Calculated properties

crystal, space group, system, method, result
BaGa4, I4/mmm, spin-orbit: if heavy, r2SCAN, "e-ph-limited resistivity at 300 K, minimised over current direction 17.73 μΩ cm; ratio of the largest to the smallest principal resistivity 2.15; phonon-limited resistivity at 77 K from the Ziman formula (r2SCAN, including any spin-orbit correction) 3.98 μΩ cm; temperature coefficient of the phonon-limited resistivity at 300 K (r2SCAN, with any spin-orbit correction) 0.351 % per K; Drude relaxation time at 300 K (r2SCAN, with any spin-orbit correction) 10.0 fs; plasma frequency ωp (r²SCAN, with any spin-orbit correction) 4.76 eV"
Dy2Zn17, R-3m, -, r2SCAN, "e-ph-limited resistivity at 300 K, minimised over current direction 15.51 μΩ cm"
Hf2Fe3Co, R-3m, -, PBEsol, "e-ph-limited resistivity at 300 K, minimised over current direction 30.16 μΩ cm; average phonon-limited current spin polarization 53 %; magnitude of the mean spin polarization P of the phonon-limited conductivity 53 %; maximum spin polarization of the phonon-limited current over all directions 67 %"
hexagonal intermetallic Sc3Pt2In3, P-62m, -, r2SCAN, "e-ph-limited resistivity at 300 K, minimised over current direction 16.42 μΩ cm"